Simulation summary

Q: What does r2SCAN give for YbAl2 [Fd-3m]?
A: The Fermi-level DOS projected onto Yb 5d orbitals (per eV per Yb atom) is 0.56, the Fermi-level DOS projected onto Yb 4f orbitals (per eV per Yb atom) is 1.15 and the Fermi-level DOS projected onto Al 3p orbitals (per eV per Al atom) is 0.28.

Task: estimate the r2SCAN result for CaHfPd2 [P4/mmm, No. 123].
Answer: R(450 nm) 39 %, R(550 nm) 48 %, R(633 nm) 62 % and R(650 nm) 64 %

Q: What does r2SCAN+rVV10 give for an AgInS2(110) [I-42d]/Ge(110) [Fd-3m] stack?
A: The W_sep is 1.60 J m⁻², the closest atomic contact across the interface is 2.31 Å and the interfacial dipole is 0.264 eV.

Q: What does DD-RSH-CAM give for aluminum replacing germanium (Al_{Ge}) in GeS2 [P4_2/nmc, No. 137] (remark: further charges may be stable)?
A: The (0/−) charge transition level above the VBM is 0.84 eV and the (0/−) charge transition level below the CBM is 1.97 eV.